DFT results

monoclinic Ag3TaS2Te2 [#5], constrained to the Ag3BiS2Te2 lattice | DFT (PBEsol) | frequency of the lowest Γ-point optical mode (negative values denote imaginary frequencies) 32.26 1/cm
monoclinic Nb-Rh-Pt compound Nb4RhPt3 [#12] | DFT (r2SCAN) | Nb 4d partial density of states at the Fermi level per eV per Nb atom 0.80 | Rh 4d partial density of states at the Fermi level per eV per Rh atom 0.32 | Pt 5d partial density of states at the Fermi level per eV per Pt atom 0.21
Ba2Au3In [Fmmm] | DFT (r2SCAN) | In 5p electron count per atom (filled states) 2.6 | In 5p-band center vs. E_F (occupied states) -2.13 eV
tetragonal MnFe6CoRhPt [#99] | DFT (r2SCAN) | ρ_calc 9.82 g/cc | E_compound − E_competing phases 52 meV/atom | energy of cohesion 4.92 eV atom⁻¹ | DOS at E_F 0.36 per eV per atom
Cu2CdPbTe4 [I-42m] | MACE-MPA-0 (machine-learned potential) | elastic stiffness coefficient c44 10.74 GPa | VRH Poisson's ratio 0.378 | longitudinal wave velocity of the polycrystalline aggregate 2.813 km s⁻¹ | polycrystalline shear wave velocity 1.248 km s⁻¹ | Debye temperature derived from elastic moduli 131.9 K
monoclinic manganese aluminum fluoride (MnAlF5) [#15] | r2SCAN+U shifted to the HSE06 gap | direct absorption edge (α = 1 μm⁻¹) 6.99 eV | theoretical optical absorption onset relative to E_g 0.82 eV | direct absorption edge (α = 10 μm⁻¹) 8.30 eV | direct optical absorption coefficient α at λ = 589 nm 0.00 per μm | photovoltaic efficiency limit of a 0.5 μm film from direct optical transitions 0.0 %
tetragonal SrPd2GeSb [#129] | DFT (r2SCAN) | V/N 22 Å³/atom
MgHf2O5 [Cmcm] | hybrid DFT (HSE06) | theoretical min. direct gap 6.45 eV | theoretical band gap including spin-orbit coupling 6.44 eV | theoretical direct band gap with SOC 6.44 eV
Ni2Pd6Au [C2/m] | r2SCAN + SOC | Au orbital magnetic moment (spin quantization axis along b) 0.023 μB
orthorhombic hafnium titanium germanide (Hf2Ti3Ge4) [#62] | r2SCAN+rVV10 | Wulff-shape surface energy Σγ_hkl A_hkl/ΣA_hkl 2.17 J m-2 | proportion of the equilibrium particle surface occupied by the dominant facet type 12 % | degree of flatness of the equilibrium particle shape 1.025 | elongation of the Wulff shape 1.04 | ECS sphericity 0.97 | 5 nm particle formation energy -0.572 eV atom⁻¹
tetragonal Cr-Au-Ni compound CrAu2Ni [#119] | DFT (r2SCAN) | magnetic moment per atom 0.0 Bohr magnetons per atom
La2RuIn3 [P63/mmc] | DFT (r2SCAN) | Ru quadrupolar coupling constant C_Q (absolute value) 47.6 MHz | highest pure quadrupole resonance frequency of ruthenium 14.3 MHz | EFG V_zz (In) -12.8 ×10²¹ V/m² | EFG asymmetry parameter η at the In site 0.28 | In quadrupolar coupling constant C_Q (absolute value) 240 MHz | highest pure quadrupole resonance frequency of indium 39.7 MHz
CuNbO3(021) [C2/m] on a NaMgAs(101) [P4/nmm] substrate | r2SCAN+rVV10 | work of separation W_sep 1.16 J m-2 | shortest interfacial contact distance 1.99 angstrom | interfacial dipole shift 1.28 eV
tetragonal Sc-Mn-Pd compound ScMnPd6 [#123] | DFT (r2SCAN) | EFG V_zz (Sc) -0.22 ×10²¹ V/m² | EFG asymmetry parameter η at the Sc site 0.00 | Sc quadrupolar coupling constant C_Q (absolute value) 1.16 MHz | highest pure quadrupole resonance frequency of scandium 0.249 MHz | EFG V_zz (Mn) -0.09 ×10²¹ V/m² | EFG asymmetry parameter η at the Mn site 0.00
triclinic V4O5F7 [#1] | r2SCAN+U | mean Bader basin volume V_Bader of V 6.8 Å³ | mean Bader basin volume V_Bader of O 14.5 Å³ | mean Bader basin volume V_Bader of F 13.6 Å³
stannite Cu2HgSnS4 | HSE06 + SOC | smallest principal electron effective mass 0.11 m_e | largest eigenvalue of the electron effective-mass tensor 0.13 m_e | electron DOS effective mass 0.12 m_e | N_C (300 K) 9.9e+17 cm⁻³ | effective mass (holes) 0.72 m_e | hole effective mass along the lightest direction 0.60 m_e